B12Ge3Li2(301) surface (space group P42/mmc, no. 131) | r²SCAN | work function Φ 3.9 eV